rhombohedral FeAgZn2 (space group #166) | r²SCAN | energy above the hull (EAH) 88 meV atom⁻¹ | cohesion energy 2.57 eV per atom | DOS(E_F) 0.38 per eV per atom | bare Sommerfeld coefficient 3.64 mJ/(mol K²) | crystallographic density D_x 8.54 g/cm3
monoclinic TiPtCu2 (space group #11) | r²SCAN | energy above the hull (EAH) 40 meV atom⁻¹ | cohesion energy 5.01 eV per atom | DOS(E_F) 0.65 per eV per atom | bare Sommerfeld coefficient 6.16 mJ/(mol K²) | crystallographic density D_x 11.3 g/cm3 | formation energy with SOC -0.466 eV per atom
monoclinic Ba2Hg3Sb2 (space group #12) | r²SCAN+rVV10 | energy above the hull (EAH) 6 meV atom⁻¹ | cohesion energy 2.50 eV per atom | DOS(E_F) 0.05 per eV per atom | bare Sommerfeld coefficient 0.77 mJ/(mol K²) | crystallographic density D_x 8.46 g/cm3 | formation energy with SOC -0.763 eV per atom
tetragonal LaTiAs (space group #129) | r²SCAN | energy above the hull (EAH) 140 meV atom⁻¹ | cohesion energy 4.91 eV per atom | DOS(E_F) 0.48 per eV per atom | bare Sommerfeld coefficient 3.42 mJ/(mol K²) | crystallographic density D_x 6.29 g/cm3
tetragonal YTaGe (space group #139) | r²SCAN | energy above the hull (EAH) 37 meV atom⁻¹ | cohesion energy 5.98 eV per atom | DOS(E_F) 0.54 per eV per atom | bare Sommerfeld coefficient 3.81 mJ/(mol K²) | crystallographic density D_x 8.98 g/cm3 | formation energy with SOC -0.664 eV per atom
orthorhombic Pd3Au2B (space group #71) | r²SCAN | energy above the hull (EAH) 23 meV atom⁻¹ | cohesion energy 4.39 eV per atom | DOS(E_F) 0.30 per eV per atom | bare Sommerfeld coefficient 4.26 mJ/(mol K²) | crystallographic density D_x 13.56 g/cm3 | formation energy with SOC -0.168 eV per atom
tetragonal Zr8Ta (space group #139) | r²SCAN | energy above the hull (EAH) 124 meV atom⁻¹ | cohesion energy 5.82 eV per atom | DOS(E_F) 1.44 per eV per atom | bare Sommerfeld coefficient 30.60 mJ/(mol K²) | crystallographic density D_x 7.40 g/cm3 | formation energy with SOC 0.121 eV per atom
monoclinic CuAu3Ge (space group #11) | r²SCAN | energy above the hull (EAH) 102 meV atom⁻¹ | cohesion energy 3.53 eV per atom | DOS(E_F) 0.26 per eV per atom | bare Sommerfeld coefficient 3.05 mJ/(mol K²) | crystallographic density D_x 14.61 g/cm3 | formation energy with SOC 0.070 eV per atom
tetragonal La2PdAgAs2O2 (space group #115) | r²SCAN | energy above the hull (EAH) 68 meV atom⁻¹ | cohesion energy 5.20 eV per atom | DOS(E_F) 0.48 per eV per atom | bare Sommerfeld coefficient 9.04 mJ/(mol K²) | crystallographic density D_x 7.32 g/cm3
EuMg5As4 (space group P-3m1) | r²SCAN | energy above the hull (EAH) 19 meV atom⁻¹ | cohesion energy 3.18 eV per atom | DOS(E_F) 0.07 per eV per atom | bare Sommerfeld coefficient 1.6 mJ/(mol K²) | crystallographic density D_x 4.19 g/cm3
η-carbide-type Ti3Zn3O | r²SCAN | energy above the hull (EAH) 0.0 meV atom⁻¹ | cohesion energy 4.08 eV per atom | DOS(E_F) 0.63 per eV per atom | bare Sommerfeld coefficient 10.36 mJ/(mol K²) | crystallographic density D_x 6.38 g/cm3
trigonal K3Cu2MnBr9 (space group #164) | r²SCAN+U+rVV10 | energy above the hull (EAH) 45 meV atom⁻¹ | DOS(E_F) 0.18 per eV per atom | bare Sommerfeld coefficient 6.5 mJ/(mol K²) | crystallographic density D_x 4.15 g/cm3
hexagonal Rb6ScSe4 (space group #186) | r²SCAN+rVV10 | energy above the hull (EAH) 0.0 meV atom⁻¹ | cohesion energy 3.22 eV per atom | DOS(E_F) 0.14 per eV per atom | bare Sommerfeld coefficient 3.7 mJ/(mol K²) | crystallographic density D_x 3.44 g/cm3
tetragonal LaFe9Al4 (space group #140) | r²SCAN | energy above the hull (EAH) 55 meV atom⁻¹ | cohesion energy 4.48 eV per atom | DOS(E_F) 0.64 per eV per atom | bare Sommerfeld coefficient 21.0 mJ/(mol K²) | crystallographic density D_x 6.14 g/cm3
monoclinic Ba4Ir3O10 (space group #14) | r²SCAN | energy above the hull (EAH) 0.0 meV atom⁻¹ | cohesion energy 5.38 eV per atom | DOS(E_F) 0.24 per eV per atom | bare Sommerfeld coefficient 9.5 mJ/(mol K²) | crystallographic density D_x 8.38 g/cm3 | formation energy with SOC -1.987 eV per atom; vs expt.: Sommerfeld coefficient = 17 mJ/(mol K²) (insulator, linear term from 0.2 to 2.5 K)
monoclinic Mg5Ni3 (space group #15) | r²SCAN | energy above the hull (EAH) 94 meV atom⁻¹ | cohesion energy 2.85 eV per atom | DOS(E_F) 0.42 per eV per atom | bare Sommerfeld coefficient 7.84 mJ/(mol K²) | crystallographic density D_x 3.86 g/cm3
monoclinic Sr5Sn4 (space group #12) | r²SCAN | energy above the hull (EAH) 24 meV atom⁻¹ | cohesion energy 3.20 eV per atom | DOS(E_F) 0.27 per eV per atom | bare Sommerfeld coefficient 5.76 mJ/(mol K²) | crystallographic density D_x 4.68 g/cm3 | formation energy with SOC -0.758 eV per atom
tetragonal TiCrNi14 (space group #123) | r²SCAN | energy above the hull (EAH) 37 meV atom⁻¹ | cohesion energy 4.66 eV per atom | DOS(E_F) 1.17 per eV per atom | bare Sommerfeld coefficient 44.3 mJ/(mol K²) | crystallographic density D_x 8.79 g/cm3
tetragonal NiCuZnGa (space group #99) | r²SCAN | energy above the hull (EAH) 69 meV atom⁻¹ | cohesion energy 3.41 eV per atom | DOS(E_F) 0.33 per eV per atom | bare Sommerfeld coefficient 3.08 mJ/(mol K²) | crystallographic density D_x 8.72 g/cm3
tetragonal Ba2YO4 (space group #139) | r²SCAN | energy above the hull (EAH) 117 meV atom⁻¹ | cohesion energy 5.71 eV per atom | DOS(E_F) 0.56 per eV per atom | bare Sommerfeld coefficient 9.17 mJ/(mol K²) | crystallographic density D_x 5.52 g/cm3
orthorhombic LiEuBi (space group #62) | r²SCAN+rVV10 | energy above the hull (EAH) 0.0 meV atom⁻¹ | cohesion energy 3.16 eV per atom | DOS(E_F) 0.11 per eV per atom | bare Sommerfeld coefficient 0.75 mJ/(mol K²) | crystallographic density D_x 7.53 g/cm3 | formation energy with SOC -0.953 eV per atom
orthorhombic EuPd (space group #63) | r²SCAN | energy above the hull (EAH) 0.0 meV atom⁻¹ | cohesion energy 3.85 eV per atom | DOS(E_F) 0.87 per eV per atom | bare Sommerfeld coefficient 4.10 mJ/(mol K²) | crystallographic density D_x 8.64 g/cm3
MoFeNi2 (space group I-4m2) | r²SCAN | energy above the hull (EAH) 186 meV atom⁻¹ | cohesion energy 4.81 eV per atom | DOS(E_F) 0.93 per eV per atom | bare Sommerfeld coefficient 8.72 mJ/(mol K²) | crystallographic density D_x 9.38 g/cm3
monoclinic Sr6Au2N (space group #14) | r²SCAN | energy above the hull (EAH) 7 meV atom⁻¹ | cohesion energy 3.10 eV per atom | DOS(E_F) 0.55 per eV per atom | bare Sommerfeld coefficient 11.61 mJ/(mol K²) | crystallographic density D_x 5.10 g/cm3 | formation energy with SOC -0.618 eV per atom
tetragonal NiRh5Al4 (space group #123) | r²SCAN | energy above the hull (EAH) 23 meV atom⁻¹ | cohesion energy 5.55 eV per atom | DOS(E_F) 0.31 per eV per atom | bare Sommerfeld coefficient 7.4 mJ/(mol K²) | crystallographic density D_x 8.66 g/cm3
monoclinic Ba6P2I3Br (space group #12) | r²SCAN+rVV10 | energy above the hull (EAH) 0.0 meV atom⁻¹ | cohesion energy 3.93 eV per atom | DOS(E_F) 0.41 per eV per atom | bare Sommerfeld coefficient 11.5 mJ/(mol K²) | crystallographic density D_x 4.79 g/cm3 | formation energy with SOC -1.737 eV per atom
orthorhombic Sc2CoCuGa4 (space group #38) | r²SCAN | energy above the hull (EAH) 0.0 meV atom⁻¹ | cohesion energy 4.03 eV per atom | DOS(E_F) 0.39 per eV per atom | bare Sommerfeld coefficient 7.36 mJ/(mol K²) | crystallographic density D_x 6.58 g/cm3
monoclinic Y2Ag3SnS6 (space group #12) | r²SCAN | energy above the hull (EAH) 53 meV atom⁻¹ | cohesion energy 4.27 eV per atom | DOS(E_F) 0.17 per eV per atom | bare Sommerfeld coefficient 4.9 mJ/(mol K²) | crystallographic density D_x 5.29 g/cm3 | formation energy with SOC -1.110 eV per atom
orthorhombic Zr5Ir6Zn (space group #71) | r²SCAN | energy above the hull (EAH) 79 meV atom⁻¹ | cohesion energy 6.88 eV per atom | DOS(E_F) 0.58 per eV per atom | bare Sommerfeld coefficient 16.4 mJ/(mol K²) | crystallographic density D_x 13.61 g/cm3 | formation energy with SOC -0.811 eV per atom
cubic Zr2Co6C (space group #225) | r²SCAN | energy above the hull (EAH) 175 meV atom⁻¹ | cohesion energy 5.41 eV per atom | DOS(E_F) 0.29 per eV per atom | bare Sommerfeld coefficient 6.21 mJ/(mol K²) | crystallographic density D_x 8.71 g/cm3
orthorhombic La3AlSe2 (space group #71) | r²SCAN+rVV10 | energy above the hull (EAH) 79 meV atom⁻¹ | cohesion energy 5.23 eV per atom | DOS(E_F) 0.34 per eV per atom | bare Sommerfeld coefficient 4.74 mJ/(mol K²) | crystallographic density D_x 5.61 g/cm3
orthorhombic YCoAl3 (space group #62) | r²SCAN | energy above the hull (EAH) 49 meV atom⁻¹ | cohesion energy 4.44 eV per atom | DOS(E_F) 0.45 per eV per atom | bare Sommerfeld coefficient 5.35 mJ/(mol K²) | crystallographic density D_x 4.39 g/cm3